compound & space group & system & method & result \\
\hline
TaCuGa2 & P4/mmm & - & MS2 & average DOS within approximately ±0.2 eV of the Fermi level 0.220 states/eV per atom; Fermi velocity averaged over the Fermi surface 7.627 10⁵ m/s \\
orthorhombic Ge$_{4}$Nb$_{2}$TiZr$_{3}$ & Amm2 & +2.25% [001]/[010] shear strain & BEEF-vdW & average DOS within approximately ±0.2 eV of the Fermi level 0.488 states/eV per atom \\
Sc2TaC2 & C2/c & - & DFT-PBEsol & average DOS within approximately ±0.2 eV of the Fermi level 0.421 states/eV per atom; G$_{H}$ 112.6 GPa; VRH Young's modulus 270.3 GPa; VRH Poisson's ratio 0.201; longitudinal wave velocity of the polycrystalline aggregate 6.600 km/s; shear sound speed (polycrystalline) 4.039 km/s \\
WC-type niobium nitride & - & +3.6% [11$\bar{2}$0]/[0001] shear strain & DFT-r2SCAN & average DOS within approximately ±0.2 eV of the Fermi level 0.093 states/eV per atom; elastic strain energy 9.925 meV/atom; σ$_{shear}$ 8.115 GPa \\
alpha-tin & - & +4.5% biaxial strain parallel to (001), zero out-of-plane strain & r2SCAN+D3(BJ) & average DOS within approximately ±0.2 eV of the Fermi level 0.068 states/eV per atom; elastic strain energy 38.39 meV/atom; ⟨σ$_{∥}$⟩ (tension positive) 3.582 GPa \\
trigonal Ga$_{4}$N$_{3}$Sb & P3m1 & constrained to the Ga$_{4}$N$_{3}$As lattice & BEEF-vdW & average DOS within approximately ±0.2 eV of the Fermi level 0.352 states/eV per atom \\
Ti2PtPd & P4/mmm & - & HISS & average DOS within approximately ±0.2 eV of the Fermi level 0.804 states/eV per atom; Fermi velocity averaged over the Fermi surface 4.552 10⁵ m/s \\
tetragonal GeMg$_{2}$SiSr$_{2}$ & P4mm & - & DFT-PBEsol & average DOS within approximately ±0.2 eV of the Fermi level 0.106 states/eV per atom; G$_{H}$ 32.25 GPa; VRH Young's modulus 77.74 GPa; elastic stiffness constant C$_{11}$ 92.69 GPa; elastic stiffness constant C$_{12}$ 15.04 GPa; elastic stiffness constant C$_{13}$ 27.54 GPa \\